Simulation summary

Crystal, Space group, Theory, Result
Hf2CoIn, No. 12, r2SCAN meta-GGA, resistivity times mean free path along worst axis 35.3 ×10⁻¹⁶ Ω m²
Pt4Cu7, No. 2, r2SCAN meta-GGA, resistivity times mean free path along worst axis 14.3 ×10⁻¹⁶ Ω m²
YIrGa4Al, P4/mmm, r2SCAN meta-GGA, resistivity times mean free path along worst axis 23.4 ×10⁻¹⁶ Ω m²
Ti6Fe5Ga, Immm, r2SCAN meta-GGA, resistivity times mean free path along worst axis 18.6 ×10⁻¹⁶ Ω m²; spin polarisation of current 59 %
In3GaSn, No. 11, r2SCAN meta-GGA, resistivity times mean free path along worst axis 17.1 ×10⁻¹⁶ Ω m²
PtAu14In, No. 38, r2SCAN meta-GGA, resistivity times mean free path along worst axis 15.5 ×10⁻¹⁶ Ω m²
WCrP, No. 62, r2SCAN meta-GGA, resistivity times mean free path along worst axis 57.6 ×10⁻¹⁶ Ω m²
La2CCl, R-3m, r2SCAN meta-GGA, resistivity times mean free path along worst axis 75.7 ×10⁻¹⁶ Ω m²
ZrTiSb, No. 129, r2SCAN meta-GGA, resistivity times mean free path along worst axis 34.2 ×10⁻¹⁶ Ω m²
Mg5Ag4Al4, No. 87, r2SCAN meta-GGA, resistivity times mean free path along worst axis 16.5 ×10⁻¹⁶ Ω m²
Sr2RhPdZn, No. 44, r2SCAN meta-GGA, resistivity times mean free path along worst axis 25.4 ×10⁻¹⁶ Ω m²
Ca2Pd2Sn, No. 15, r2SCAN meta-GGA, resistivity times mean free path along worst axis 26.1 ×10⁻¹⁶ Ω m²